Simulation summary

Nb2MoCo in P4/mmm
functional: PBEsol+SOC
net magnetic moment: 0.22 μB/atom

Zr₂CuGe₄ in Cmcm
functional: r2SCAN+SOC
remark: The undoped crystal's own electrons and holes change the coefficient by 10 μV/K or more up to 10²¹ per cm³ at 300 K, up to 10²¹ at 600 K and up to 10²¹ at 900 K, and the second set's often at heavier doping and lower temperature too. Those values hang on the overlap, and on giving electrons and holes the same relaxation time
undoped conductivity over relaxation time (300 K): 230 ×10¹⁸ per Ω m s
undoped conductivity over relaxation time (600 K): 220 ×10¹⁸ per Ω m s
undoped conductivity over relaxation time (900 K): 220 ×10¹⁸ per Ω m s

NiGeSe in Pca2₁
functional: r2SCAN
formation energy: -0.30 eV/atom

YSc₂IrO₈ in Cmmm
functional: r2SCAN
net magnetic moment: 0.00 μB/atom

ordered SnSe₀.₅S₁.₅ in Cm
functional: r2SCAN and r2SCAN+rVV10
remark: signs depend on the cell's orientation
electrons' part of the Pockels coefficient (r23): 0.41 pm/V
electrons' part of the Pockels coefficient (r42): 0.45 pm/V
electrons' part of the Pockels coefficient (r11): 0.52 pm/V
electrons' part of the Pockels coefficient (r53): 0.28 pm/V
electrons' part of the Pockels coefficient (r31): 0.25 pm/V
electrons' part of the Pockels coefficient (r13): 0.10 pm/V

PtAlGe in F4̄3m
functional: r2SCAN
shear modulus: 31 GPa
Young's modulus: 87 GPa

Mo8IrRuPt4Ni2 in Imm2
functional: optPBE-vdW
formation energy: -0.09 eV/atom

ScInPbCl₆ in P312, on the lattice of ScInPbBr6
functional: PBEsol
hole mass (harmonic mean over directions): 1.547 m_e
shear modulus (Hill average): 1.71 GPa
Young's modulus (Hill average): 4.79 GPa
elastic constant C11: 18.50 GPa
elastic constant C12: 17.46 GPa

Y₆BiP₂Se₃ in C2/m
functional: r2SCAN+rVV10
states at Fermi level with spin-orbit coupling: 0.32 per eV per atom

Ga₄SnSb₂Se in I4̄2m
functional: r2SCAN
formation energy: -0.24 eV/atom

HgFe16Ge7O32 in Cm
functional: r2SCAN+U
remark: the magnetic order is undecided
net magnetic moment: 0.00 μB/atom

(110)-oriented Nb₅Sb₄ surface in I4/m
functional: r2SCAN
adsorption energy of whole H2O in r2SCAN: -0.72 eV

Cu₂ZnO₄ in I4₁/a
functional: r2SCAN
energy above hull: 79 meV/atom
cohesive energy: 3.80 eV/atom
density: 5.97 g/cm³

Ti4Al3 in Cmmm, neutral Ti vacancy (15-fold site), 28-atom cell
functional: r2SCAN
mean outward shift of the defect site's first shell of neighbours: 0.033 Å
largest shift of a host atom: 0.082 Å

Sr6N3HI2 in P-3m1
functional: r2SCAN+rVV10 shifted to the HSE06 gap
refractive index at 589 nm (across c): 2.34
refractive index at 589 nm (along c): 2.43

In₂AlGa₃As₆ in P1
functional: HSE06
remark: doubtful: it includes the strain energy of another functional's geometry
formation energy: -0.45 eV/atom